formula, symmetry, method, remark, result
tetragonal Rh₃Cu, P4/nmm, r2SCAN meta-GGA, -, unit cell volume 105.6 Å³; number of formula units Z 2
rhombohedral CoRu, R-3m, MACE-MPA-0 (machine-learned potential), not the ground state, unit cell volume (hexagonal axes) 75.52 Å³; number of atoms in the cell 6; volume per atom 12.59 Å³
tetragonal BaIn₂SiSe₆, I422, HSE06+D3, -, unit cell volume (Z = 4) 1166 Å³
bcc Ag, -, PBE+rVV10L, -, unit cell volume (2 atoms) 35.06 Å³
cubic Lu₆In₂O, Fm-3m, DFT-LDA, -, unit cell volume 769.7 Å³; number of formula units Z 4; volume per atom 21.38 Å³
hexagonal NdFeRh₃B, P6/mmm, r2SCAN meta-GGA, -, unit cell volume 182.3 Å³; number of atoms in the cell 12
NiRhAl4, Cmmm, DFT (PBEsol), -, unit cell volume (Z = 2) 162.7 Å³
cubic Cs₂Sn₂O₃, I2₁3, r2SCAN meta-GGA, -, unit cell volume (28 atoms) 731.9 Å³; volume per atom 26.14 Å³
cubic MnRhNiSn, F-43m, SevenNet-0 (machine-learned potential), -, unit cell volume 237.3 Å³; number of atoms in the cell 16
monoclinic Ti₂GeSi₃, C2, SevenNet-0 (machine-learned potential), -, unit cell volume 176.2 Å³; number of formula units Z 2; volume per atom 14.69 Å³
tetragonal W₂Nb, I4/mmm, DFT (PBEsol), -, unit cell volume 97.28 Å³; number of atoms in the cell 6
Ga4SnTe9, P4, r²SCAN+rVV10, -, unit cell volume 442.1 Å³; number of atoms in the cell 14; volume per atom 31.58 Å³
Hf2Pt3Al, R-3m, HSE12s+SOC, -, unit cell volume (hexagonal axes) 300.1 Å³; number of atoms in the cell 18
half-Heusler TaFeSb, F-43m, DFT (PBE), -, unit cell volume 211.0 Å³; number of atoms in the cell 12
CsCl-type ThTe, -, r2SCAN meta-GGA, -, unit cell volume (Z = 1) 57.66 Å³; volume per atom 28.83 Å³
rhombohedral TiGaBr₆, R-3, r2SCAN meta-GGA, -, unit cell volume (hexagonal axes) 646.5 Å³; number of atoms in the cell 24; volume per atom 26.94 Å³